compound; symmetry; theory; K_0 [GPa]
La2AgS4; P21/c; r²SCAN; 67
tetragonal CaNi4In6; I-42m; r²SCAN; 90
SrAl4O7; C2/c; r²SCAN; 114
hexagonal CoNi7; P-6m2; PET-OMat-S (machine-learned potential); 197
tetragonal PbCu2O4; I41/a; r²SCAN; 98
tetragonal FeOsO4; I41md; r²SCAN+U; 230
orthorhombic BaMg5Ag2; Immm; r²SCAN; 37
Ni2Rh2IrPt2; C2/m; r²SCAN; 246